r2SCAN+rVV10 run on Pnma BaCO3(001) on P-3m1 HfS2(0001) finished: work of separation = 0.256 J/m², shortest distance across = 3.06 Å, interface dipole = -0.824 eV
r2SCAN+rVV10 run on Ba₃As₂O₈(01-12) (R-3m) with a HfGeTe₄(010) (Cmc2₁) overlayer finished: work of separation = 0.30 J/m², shortest distance across = 2.32 Å, interface dipole = 0.57 eV
r2SCAN+rVV10 run on SrMg₂N₂(10-11) (P-3m1) with a MnAl(101) (P4/mmm) overlayer (remark: this method failed a lab check: work of separation) finished: work of separation = 0.95 J/m²
r2SCAN+rVV10 run on F-43m BN(100) on Pm-3m KNiF3(100) finished: work of separation = 2.27 J/m², shortest distance across = 1.37 Å, interface dipole = 0.29 eV
r2SCAN+rVV10 run on Cmcm ZrSi2(010) on P63/mmc Ti2AlN(0001), fit 2 finished: work of separation = 5.42 J/m², shortest distance across = 2.56 Å, contact potential = 0.158 eV
r2SCAN+rVV10 run on Fm-3m Ag(111) on P3121 BaZnO2(0001) (remark: this method failed a lab check: work of separation) finished: work of separation = 1.17 J/m²
r2SCAN+rVV10 run on Fm-3m AcH2(111) on Fd-3m PrMg2(111) finished: work of separation = 1.12 J/m², shortest distance across = 2.18 Å, contact potential = -0.84 eV
r2SCAN+rVV10 run on CrN(100) (Fm-3m) with a MnBi(10-10) (P6₃/mmc) overlayer (remark: this method failed a lab check: work of separation) finished: work of separation = 0.70 J/m²
r2SCAN+rVV10 run on film of Au(111) on delafossite-structured CuAlO₂(01−12) (remark: this method failed a lab check: a work of adhesion's change between two substrates) finished: work of separation = 0.90 J/m², work of adhesion (at most twice the metal's surface energy) = 0.90 J/m², contact angle = 105 degrees
r2SCAN+rVV10 run on AlInAs₂(100) (P-4m2) [zincblende (110)] with a Bi₂Sn₂O₇(110) (Fd-3m) overlayer finished: work of separation = 0.88 J/m², shortest distance across = 1.74 Å
r2SCAN+rVV10 run on CsICl₂(12-32) (R-3m) with a LiCl(100) (Fm-3m) overlayer finished: work of separation = 0.165 J/m², shortest distance across = 2.53 Å, interface dipole = 0.141 eV
r2SCAN+rVV10 run on MgS(100) (Fm-3m) with a KF(100) (Fm-3m) overlayer, coincidence cell 2 finished: work of separation = 0.369 J/m², shortest distance across = 1.99 Å, interface dipole = -2.84 eV
r2SCAN+rVV10 run on Fm-3m ZrO2(110) on Fm-3m KI(110) finished: work of separation = 0.544 J/m², shortest distance across = 2.64 Å, interface dipole = -0.654 eV
r2SCAN+rVV10 run on TiO₂(100) (P4₂/mnm) with an Al₂O₃(01-12) (R-3c) overlayer finished: work of separation = 1.61 J/m², shortest distance across = 1.82 Å, interface dipole = -0.792 eV
r2SCAN+rVV10 run on ZrSi₂(021) (Cmcm) with a MnBi(10-11) (P6₃/mmc) overlayer finished: work of separation = 1.91 J/m², shortest distance across = 2.37 Å, contact potential = -1.30 eV
r2SCAN+rVV10 run on CuI(110) (F-43m) with a GeO₂(10-11) (P3₁21) overlayer finished: work of separation = 0.285 J/m², shortest distance across = 1.95 Å, interface dipole = 1.40 eV